[RPBE] Mo₆Se₇ in R3, rhombohedral, (10-11) slab: RPBE adsorption energy of N = -0.94 eV